First-principles data

- Nb2Si2CGe3 (Cmm2): GGA-PBEsol unit-cell volume 274.8 Å³, number of atoms in the cell 16
- molybdenum trioxide (No. 129): PET-OMAD-S (machine-learned potential) unit-cell volume 112.6 Å³, number of formula units Z 2
- FeNbB (No. 63): r²SCAN volume of the conventional unit cell (Z = 4) 139.0 Å³
- TaNbV2O8 (P-1): GGA-PBE unit cell volume 134.6 Å³, number of atoms in the cell 12, volume per atom 11.22 Å³
- Bi5SnMn2La (No. 123): r²SCAN+rVV10 unit cell volume (9 atoms) 252.8 Å³
- Mn3O4 (I41/amd): r²SCAN+U, at 300 K with vibrations cell volume V (28 atoms) 320.0 Å³
- FeMnSi5 (No. 11): r²SCAN volume of the unit cell 366.5 Å³, number of formula units Z 4
- SnZrSr2O6 (No. 83): GGA-PBEsol conventional cell volume (Z = 1) 134.7 Å³, volume per atom 13.47 Å³
- GaNiLa (No. 129): optB88-vdW unit cell volume (Z = 2) 120.7 Å³
- LiGaSe2 (Pna21): BLYP unit cell volume (16 atoms) 406.1 Å³
- SrScPt2Ga2 (P-3m1): r²SCAN unit-cell volume 123.8 Å³, number of formula units Z 1
- SnHg2ZnTe4 (R3m): PET-OMat-S (machine-learned potential) unit-cell volume (hexagonal axes, Z = 3) 893.7 Å³
- diniobium nitride (No. 141): GGA-PBEsol unit cell volume (Z = 4) 156.8 Å³
- blue gold (In2Au): r²SCAN volume of the conventional unit cell 283.8 Å³, number of formula units Z 4
- Cd4MgO5 (No. 82): HSE06 cell volume V 305.8 Å³, number of formula units Z 2
- Ba2MnZnO2SeS (P3m1): MACE-MPA-0 (machine-learned potential) volume of the conventional unit cell (16 atoms) 378.7 Å³